Task: estimate the SevenNet-l3i5 (machine-learned potential) result for double perovskite barium manganese tungstate (remark: not the ground state).
Answer: unit cell volume (40 atoms) 580.9 Å³

Task: estimate the DFT-PBEsol result for SiGeO4 (Cmmm, #65).
Answer: unit cell volume (12 atoms) 103.0 Å³

Q: What does PET-OMAD-S (machine-learned potential) give for BiAu (Cmcm, #63)?
A: The unit cell volume is 202.1 Å³ and the number of atoms in the cell is 8.

Task: estimate the SevenNet-0 (machine-learned potential) result for RuNaF6 (P312, #149).
Answer: unit cell volume 124.9 Å³, number of atoms in the cell 8 and volume per atom 15.62 Å³